Calculated properties

| Formula | Space group | Method | Shear modulus [GPa] | Young's modulus [GPa] |
|---|---|---|---|---|
| Au₃BaLi₂ | Cmcm | GGA-PBEsol | 20 | 52 |
| Bi₃Pb | Im3̄m | r2SCAN+rVV10 | 21 | 56 |